Calculated properties

[mTASK] CaLa4Au5 (space group P4/mmm), (101) surface, 10.8 Å film: computed electronic band gap = 0.00 eV
[r2SCAN+rVV10] YBiTe3 (space group R3m, No. 160), at 600 K: κL along a in a single 100 nm grain = 1.1 W m-1 K-1, intragranular κ_lat along the b axis (grain size 100 nm) = 1.1 W m-1 K-1, intragrain lattice thermal conductivity along c for a grain size of 100 nm = 0.29 W m-1 K-1